Computed values

HfSi7C8 (space group P3m1) / GGA-PBEsol / cell volume V (16 atoms): 175.3 Å³ / volume per atom: 10.96 Å³
low-temperature monoclinic BaBiO3 (space group P21/c) / r²SCAN / conventional cell volume: 332.4 Å³ / number of atoms in the cell: 20
tetragonal CsAgCl2 / PET-OMAD-S (machine-learned potential) / volume of the conventional unit cell (8 atoms): 239.5 Å³
CrRh3Zn2 (space group P4/mmm) / GGA-PBEsol / conventional cell volume: 78.71 Å³ / number of formula units Z: 1
A15 triniobium aluminide (space group Pm-3n) / r²SCAN / volume of the conventional unit cell: 139.4 Å³ / number of formula units Z: 2
Sn2Cd2Se3Te (space group Pm) / GGA-PBEsol / cell volume V: 248.1 Å³ / number of atoms in the cell: 8
Ca2PH (space group P3m1) / GGA-PBEsol / unit cell volume (Z = 1): 95.59 Å³ / volume per atom: 23.90 Å³
Pt2CuAl (space group Pmmm) / GGA-PBEsol / unit cell volume (4 atoms): 54.43 Å³